1. Cu2ZnGeS2Te2 (space group C2): SCAN calculated band gap 0.31 eV
2. GaSeS (space group P1): r2SCAN+rVV10 bulk modulus K 29 GPa
3. YInSTe (space group R3m): PET-MAD-S 1.6 (machine-learned potential) min. optical phonon freq. at Γ (imag. as negative) 57.35 cm-1, lattice thermal conductivity (κ_xx + κ_yy + κ_zz)/3 at 300 K 1.501 W/(m K), κ_L (⊥ c, 300 K) 1.791 W/(m K), c-axis phonon thermal conductivity κ_ph at T = 300 K 0.920 W/(m K), isotropic average of the lattice thermal conductivity tensor at 300 K in the absence of isotopic disorder 1.510 W/(m K)
4. WO(PO4) (space group P212121): r2SCAN+U 5d-projected electron count per W site in the occupied bands 3.2, W 5d-band center vs. VBM (occupied states) -5.38 eV, 3p-projected electron count per P site in the occupied bands 1.0, P 3p-band center vs. VBM (occupied states) -7.13 eV, 2p-projected electron count per O site in the occupied bands 5.0, O 2p-band center vs. VBM (occupied states) -4.82 eV